DFT results

We ran r2SCAN+rVV10 on Mg5CdP2N2 (space group P4/mmm) and found that its net moment per formula unit is 0.00 μB.